Computed values

- CSi4 in C2/m: PET-OMat-S (machine-learned potential) volume of the unit cell 288.7 Å³, number of formula units Z 4